1. monoclinic ScOF [P21/c], at 600 K: DFT-r2SCAN lattice thermal conductivity within one 100 nm grain (a) 3.0 W/(m K), lattice thermal conductivity within one 100 nm grain (b) 4.1 W/(m K), lattice thermal conductivity within one 100 nm grain (c) 4.6 W/(m K)
2. Al(TeO3)F [No. 14], hole-type charge carriers: HSE06 with spin–orbit coupling highest power factor over relaxation time (900 K) 36 ×10¹⁰ W/(m K² s)
3. BaCeAg2Br8 [No. 2]: r2SCAN+rVV10 energy above hull 67 meV/atom, cohesive energy 3.52 eV/atom, density 4.81 g/cm³
4. MoCrB [No. 62]: DFT-r2SCAN (remark: metallic, and in good metals electrons carry most of the heat) bulk over shear modulus 1.71, longitudinal sound speed 8.20 km/s, transverse sound speed 4.71 km/s, mean sound speed 5.23 km/s, Debye temperature 707 K, minimum lattice thermal conductivity 2.0 W/(m K)
5. Re5In [No. 65]: DFT-r2SCAN elastic Debye temperature 282.5 K
6. CuInGa4Se8 [No. 111]: DFT-r2SCAN band gap's slope at 300 K (by thermal expansion) -0.10 meV/K, band gap's zero point shift (by thermal expansion) -12 meV, band gap's shift at 300 K (by thermal expansion) -33 meV
7. Li8AmO6 [R-3]: DFT-r2SCAN field gradient Vzz (O) -0.78 ×10²¹ V/m², field gradient's asymmetry (O) 0.71, quadrupole coupling size (O) 0.486 MHz, highest NQR line (O) 0.135 MHz
8. Sc4AuC2S [No. 187]: DFT-r2SCAN permittivity at 633 nm (ε1) 19, permittivity at 633 nm (ε2) 15